When LaAuO [P4/nmm] is calculated with SevenNet-l3i5+D3(BJ) (machine-learned potential), the volume of the unit cell is 120.7 Å³, the number of atoms in the cell is 6 and the volume per atom is 20.12 Å³.

We ran r2SCAN+D3 on C15 CeAl2 and found that its unit cell volume (24 atoms) is 499.2 Å³.

When β-SrCN2 is calculated with OFR2, the unit cell volume (hexagonal axes) is 203.3 Å³, the number of atoms in the cell is 12 and the volume per atom is 16.94 Å³.

When SrAl2B2O7 [R32] is calculated with DFT-r2SCAN, the volume of the conventional unit cell (hexagonal axes) is 503.0 Å³ and the number of atoms in the cell is 36.

We ran DFT-r2SCAN on Ba4BiSb3O10 [P1] and found that its unit cell volume (Z = 1) is 331.3 Å³.

When Ta3Nb3S4 [Amm2] is calculated with HSE06+D3(BJ) (remark: doubtful: it relaxed to a cell whose proportions differ from the given one's by over 8%), the volume of the conventional unit cell is 308.4 Å³ and the number of formula units Z is 2.

When LiPt [P-6m2] is calculated with DFT-r2SCAN, the unit-cell volume is 27.20 Å³ and the number of formula units Z is 1.

When Rb2ZrS3 [Cmcm] is calculated with DFT-PBE, the unit cell volume (24 atoms) is 766.3 Å³ and the volume per atom is 31.93 Å³.